Simulation summary

compound & symmetry & method & result \\
\hline
Ca3Mg2Ga4 & C2/m, #12 & DFT (r2SCAN) & orbital-resolved DOS at EF for Ca 3d (eV⁻¹ per Ca atom) 0.35; orbital-resolved DOS at EF for Ga 4s (eV⁻¹ per Ga atom) 0.024; orbital-resolved DOS at EF for Ga 4p (eV⁻¹ per Ga atom) 0.50 \\
Ba2NiPd3Sn4 & P-4m2, #115 & DFT (r2SCAN) & orbital-resolved DOS at EF for Ba 5d (eV⁻¹ per Ba atom) 0.55; orbital-resolved DOS at EF for Ni 3d (eV⁻¹ per Ni atom) 0.77; orbital-resolved DOS at EF for Pd 4d (eV⁻¹ per Pd atom) 0.25; orbital-resolved DOS at EF for Sn 5s (eV⁻¹ per Sn atom) 0.053; orbital-resolved DOS at EF for Sn 5p (eV⁻¹ per Sn atom) 0.64 \\
Sc6Ni7Zn16 & Fm-3m, #225 & DFT (r2SCAN) & orbital-resolved DOS at EF for Sc 3d (eV⁻¹ per Sc atom) 1.08; orbital-resolved DOS at EF for Ni 3d (eV⁻¹ per Ni atom) 0.57; orbital-resolved DOS at EF for Zn 3d (eV⁻¹ per Zn atom) 0.012 \\
La2Pd6Ga & R-3m, #166 & DFT (r2SCAN) & orbital-resolved DOS at EF for La 5d (eV⁻¹ per La atom) 0.52; orbital-resolved DOS at EF for La 4f (eV⁻¹ per La atom) 0.042; orbital-resolved DOS at EF for Pd 4d (eV⁻¹ per Pd atom) 0.11; orbital-resolved DOS at EF for Ga 4s (eV⁻¹ per Ga atom) 0.052; orbital-resolved DOS at EF for Ga 4p (eV⁻¹ per Ga atom) 0.33 \\
La2Ni5Ga4 & Fmmm & DFT (r2SCAN) & orbital-resolved DOS at EF for La 5d (eV⁻¹ per La atom) 0.87; orbital-resolved DOS at EF for La 4f (eV⁻¹ per La atom) 0.083; orbital-resolved DOS at EF for Ni 3d (eV⁻¹ per Ni atom) 0.55; orbital-resolved DOS at EF for Ga 4s (eV⁻¹ per Ga atom) 0.040; orbital-resolved DOS at EF for Ga 4p (eV⁻¹ per Ga atom) 0.41 \\
MnPt4Cu4 & I4/mmm, #139 & DFT (r2SCAN) & orbital-resolved DOS at EF for Mn 3d (eV⁻¹ per Mn atom) 0.30; orbital-resolved DOS at EF for Pt 5d (eV⁻¹ per Pt atom) 0.59; orbital-resolved DOS at EF for Cu 3d (eV⁻¹ per Cu atom) 0.21 \\
LaIrCd & Cmcm, #63 & DFT (r2SCAN) & orbital-resolved DOS at EF for La 5d (eV⁻¹ per La atom) 0.40; orbital-resolved DOS at EF for La 4f (eV⁻¹ per La atom) 0.069; orbital-resolved DOS at EF for Ir 5d (eV⁻¹ per Ir atom) 0.42; orbital-resolved DOS at EF for Cd 4d (eV⁻¹ per Cd atom) 0.005 \\
Ni2RhPt9 & P4/mmm & DFT (r2SCAN) & orbital-resolved DOS at EF for Ni 3d (eV⁻¹ per Ni atom) 1.73; orbital-resolved DOS at EF for Rh 4d (eV⁻¹ per Rh atom) 1.16; orbital-resolved DOS at EF for Pt 5d (eV⁻¹ per Pt atom) 0.97 \\
Ca4Pd2Cu & Cm, #8 & DFT (r2SCAN) & orbital-resolved DOS at EF for Ca 3d (eV⁻¹ per Ca atom) 0.31; orbital-resolved DOS at EF for Pd 4d (eV⁻¹ per Pd atom) 0.062; orbital-resolved DOS at EF for Cu 3d (eV⁻¹ per Cu atom) 0.033 \\
Fe6AlSi5 & Immm, #71 & DFT (r2SCAN) & orbital-resolved DOS at EF for Fe 3d (eV⁻¹ per Fe atom) 0.17; orbital-resolved DOS at EF for Al 3p (eV⁻¹ per Al atom) 0.046; orbital-resolved DOS at EF for Si 3p (eV⁻¹ per Si atom) 0.042 \\
KZr2Te6 & Amm2 & r2SCAN+rVV10 & orbital-resolved DOS at EF for Zr 4d (eV⁻¹ per Zr atom) 0.19; orbital-resolved DOS at EF for Te 5s (eV⁻¹ per Te atom) 0.008; orbital-resolved DOS at EF for Te 5p (eV⁻¹ per Te atom) 0.12 \\
Ni5Pt4Cu & C2/m, #12 & DFT (r2SCAN) & orbital-resolved DOS at EF for Ni 3d (eV⁻¹ per Ni atom) 1.12; orbital-resolved DOS at EF for Pt 5d (eV⁻¹ per Pt atom) 0.50; orbital-resolved DOS at EF for Cu 3d (eV⁻¹ per Cu atom) 0.26 \\
LaCuGa4 & Cmcm, #63 & DFT (r2SCAN) & orbital-resolved DOS at EF for La 5d (eV⁻¹ per La atom) 0.43; orbital-resolved DOS at EF for La 4f (eV⁻¹ per La atom) 0.12; orbital-resolved DOS at EF for Cu 3d (eV⁻¹ per Cu atom) 0.10; orbital-resolved DOS at EF for Ga 4s (eV⁻¹ per Ga atom) 0.080; orbital-resolved DOS at EF for Ga 4p (eV⁻¹ per Ga atom) 0.23 \\
KAgPb2 & Cmcm, #63 & DFT (r2SCAN) & orbital-resolved DOS at EF for Ag 4d (eV⁻¹ per Ag atom) 0.027; orbital-resolved DOS at EF for Pb 6s (eV⁻¹ per Pb atom) 0.031; orbital-resolved DOS at EF for Pb 6p (eV⁻¹ per Pb atom) 0.37 \\
Y6AgGe2 & P-62m & DFT (r2SCAN) & orbital-resolved DOS at EF for Y 4d (eV⁻¹ per Y atom) 0.57; orbital-resolved DOS at EF for Ag 4d (eV⁻¹ per Ag atom) 0.036; orbital-resolved DOS at EF for Ge 4s (eV⁻¹ per Ge atom) 0.004; orbital-resolved DOS at EF for Ge 4p (eV⁻¹ per Ge atom) 0.065 \\
CaLaZnGe & F-43m, #216 & DFT (r2SCAN) & orbital-resolved DOS at EF for Ca 3d (eV⁻¹ per Ca atom) 0.64; orbital-resolved DOS at EF for La 5d (eV⁻¹ per La atom) 1.19; orbital-resolved DOS at EF for La 4f (eV⁻¹ per La atom) 0.22; orbital-resolved DOS at EF for Zn 3d (eV⁻¹ per Zn atom) 0.007; orbital-resolved DOS at EF for Ge 4s (eV⁻¹ per Ge atom) 0.047; orbital-resolved DOS at EF for Ge 4p (eV⁻¹ per Ge atom) 0.22 \\
BaCoRhGe2 & I-4m2, #119 & DFT (r2SCAN) & orbital-resolved DOS at EF for Ba 5d (eV⁻¹ per Ba atom) 0.17; orbital-resolved DOS at EF for Co 3d (eV⁻¹ per Co atom) 0.41; orbital-resolved DOS at EF for Rh 4d (eV⁻¹ per Rh atom) 0.18; orbital-resolved DOS at EF for Ge 4s (eV⁻¹ per Ge atom) 0.028; orbital-resolved DOS at EF for Ge 4p (eV⁻¹ per Ge atom) 0.19 \\
Y7Hf & Fm-3m & DFT (r2SCAN) & orbital-resolved DOS at EF for Y 4d (eV⁻¹ per Y atom) 1.00; orbital-resolved DOS at EF for Hf 5d (eV⁻¹ per Hf atom) 1.44 \\
CoPt2Zn & Pmmm & DFT (r2SCAN) & orbital-resolved DOS at EF for Co 3d (eV⁻¹ per Co atom) 0.58; orbital-resolved DOS at EF for Pt 5d (eV⁻¹ per Pt atom) 0.20; orbital-resolved DOS at EF for Zn 3d (eV⁻¹ per Zn atom) 0.008 \\
Ni7InGe2 & I4/mmm & DFT (r2SCAN) & orbital-resolved DOS at EF for Ni 3d (eV⁻¹ per Ni atom) 0.40; orbital-resolved DOS at EF for In 5s (eV⁻¹ per In atom) 0.047; orbital-resolved DOS at EF for In 5p (eV⁻¹ per In atom) 0.22; orbital-resolved DOS at EF for Ge 4s (eV⁻¹ per Ge atom) 0.043; orbital-resolved DOS at EF for Ge 4p (eV⁻¹ per Ge atom) 0.26 \\
Y5Pd4Si6 & Immm, #71 & DFT (r2SCAN) & orbital-resolved DOS at EF for Y 4d (eV⁻¹ per Y atom) 0.40; orbital-resolved DOS at EF for Pd 4d (eV⁻¹ per Pd atom) 0.11; orbital-resolved DOS at EF for Si 3p (eV⁻¹ per Si atom) 0.16 \\
Ni2Pd2SnSi & P4mm, #99 & DFT (r2SCAN) & orbital-resolved DOS at EF for Ni 3d (eV⁻¹ per Ni atom) 0.22; orbital-resolved DOS at EF for Pd 4d (eV⁻¹ per Pd atom) 0.084; orbital-resolved DOS at EF for Sn 5s (eV⁻¹ per Sn atom) 0.031; orbital-resolved DOS at EF for Sn 5p (eV⁻¹ per Sn atom) 0.18; orbital-resolved DOS at EF for Si 3p (eV⁻¹ per Si atom) 0.20 \\
Sr2ZnPtO6 & R-3, #148 & DFT (r2SCAN) & orbital-resolved DOS at EF for Sr 4d (eV⁻¹ per Sr atom) 0.063; orbital-resolved DOS at EF for Zn 3d (eV⁻¹ per Zn atom) 0.041; orbital-resolved DOS at EF for Pt 5d (eV⁻¹ per Pt atom) 1.15; orbital-resolved DOS at EF for O 2p (eV⁻¹ per O atom) 0.35 \\
W2CrMn5B2 & P4/mbm & DFT (r2SCAN) & orbital-resolved DOS at EF for W 5d (eV⁻¹ per W atom) 0.58; orbital-resolved DOS at EF for Cr 3d (eV⁻¹ per Cr atom) 0.49; orbital-resolved DOS at EF for Mn 3d (eV⁻¹ per Mn atom) 0.67; orbital-resolved DOS at EF for B 2p (eV⁻¹ per B atom) 0.18 \\
Zr2NiCu & Pm & DFT (r2SCAN) & orbital-resolved DOS at EF for Zr 4d (eV⁻¹ per Zr atom) 1.09; orbital-resolved DOS at EF for Ni 3d (eV⁻¹ per Ni atom) 0.46; orbital-resolved DOS at EF for Cu 3d (eV⁻¹ per Cu atom) 0.15 \\
ErRhB4 & Pbam, #55 & DFT (r2SCAN) & orbital-resolved DOS at EF for Er 5d (eV⁻¹ per Er atom) 0.24; orbital-resolved DOS at EF for Rh 4d (eV⁻¹ per Rh atom) 0.46; orbital-resolved DOS at EF for B 2p (eV⁻¹ per B atom) 0.13 \\
ScCoAl & P-62m, #189 & DFT (r2SCAN) & orbital-resolved DOS at EF for Sc 3d (eV⁻¹ per Sc atom) 0.50; orbital-resolved DOS at EF for Co 3d (eV⁻¹ per Co atom) 0.60; orbital-resolved DOS at EF for Al 3p (eV⁻¹ per Al atom) 0.41 \\
La2Rh5Cu2Sb & P4/mbm, #127 & DFT (r2SCAN) & orbital-resolved DOS at EF for La 5d (eV⁻¹ per La atom) 0.26; orbital-resolved DOS at EF for La 4f (eV⁻¹ per La atom) 0.052; orbital-resolved DOS at EF for Rh 4d (eV⁻¹ per Rh atom) 0.87; orbital-resolved DOS at EF for Cu 3d (eV⁻¹ per Cu atom) 0.28; orbital-resolved DOS at EF for Sb 5s (eV⁻¹ per Sb atom) 0.048; orbital-resolved DOS at EF for Sb 5p (eV⁻¹ per Sb atom) 0.48 \\
La2Ni3Zn5 & P-4m2, #115 & DFT (r2SCAN) & orbital-resolved DOS at EF for La 5d (eV⁻¹ per La atom) 0.65; orbital-resolved DOS at EF for La 4f (eV⁻¹ per La atom) 0.093; orbital-resolved DOS at EF for Ni 3d (eV⁻¹ per Ni atom) 0.53; orbital-resolved DOS at EF for Zn 3d (eV⁻¹ per Zn atom) 0.008 \\
Cu3S2 & P-421m, #113 & DFT (r2SCAN) & orbital-resolved DOS at EF for Cu 3d (eV⁻¹ per Cu atom) 0.53; orbital-resolved DOS at EF for S 3p (eV⁻¹ per S atom) 0.78 \\
Ba2Ag3InBi4 & P-4m2, #115 & r2SCAN+rVV10 & orbital-resolved DOS at EF for Ba 5d (eV⁻¹ per Ba atom) 0.16; orbital-resolved DOS at EF for Ag 4d (eV⁻¹ per Ag atom) 0.033; orbital-resolved DOS at EF for In 5s (eV⁻¹ per In atom) 0.21; orbital-resolved DOS at EF for In 5p (eV⁻¹ per In atom) 0.18; orbital-resolved DOS at EF for Bi 6s (eV⁻¹ per Bi atom) 0.031; orbital-resolved DOS at EF for Bi 6p (eV⁻¹ per Bi atom) 0.28 \\
InTiS2 & R-3m & DFT (r2SCAN) & orbital-resolved DOS at EF for In 5s (eV⁻¹ per In atom) 0.14; orbital-resolved DOS at EF for In 5p (eV⁻¹ per In atom) 0.35; orbital-resolved DOS at EF for Ti 3d (eV⁻¹ per Ti atom) 1.32; orbital-resolved DOS at EF for S 3p (eV⁻¹ per S atom) 0.10 \\